Computed values

Al4BAs3Sb2 [R3m, rhombohedral] / DFT (r2SCAN) / cell volume V (hexagonal axes, Z = 3) 711.0 Å³ / volume per atom 23.70 Å³
Sm2Zn6Ge3 (samarium zinc germanide) [P-62m, hexagonal] / DFT-PBE / cell volume V (11 atoms) 205.6 Å³
ordered Hf2Sc0.5Ga0.5N [P-6m2, hexagonal] / DFT (r2SCAN) / cell volume V (8 atoms) 131.5 Å³
Ba2Ge (barium germanide) [Pnma, orthorhombic] / DFT (r2SCAN) / cell volume V (Z = 4) 468.5 Å³
Cu2SnTe3 (copper tin telluride) [Cm, monoclinic] / MACE-MPA-0 (machine-learned potential) / cell volume V (12 atoms) 353.6 Å³
Pb2TiVO6 (lead titanium vanadium oxide) [I4mm, tetragonal] / r²SCAN+U / cell volume V 269.8 Å³ / number of formula units Z 2
MnTaOF5·4H2O [P21, monoclinic] / r²SCAN+U+rVV10 / cell volume V (40 atoms) 398.0 Å³
PuO2Cl2 [Pnma] / r²SCAN+U / cell volume V (Z = 4) 433.6 Å³
CaY2CF4 [R-3m] / DFT (r2SCAN) / cell volume V (hexagonal axes) 340.6 Å³ / number of formula units Z 3
La2MoN2O2 [P-6m2, hexagonal] / DFT-PBEsol / cell volume V 103.7 Å³ / number of formula units Z 1
intermetallic LaTi2Ir2 [Fmmm, orthorhombic] / PET-OMat-S (machine-learned potential) / cell volume V (20 atoms) 404.9 Å³
Ba4RhAsCl2 [P2/m, monoclinic] / DFT (r2SCAN) / cell volume V (Z = 1) 280.4 Å³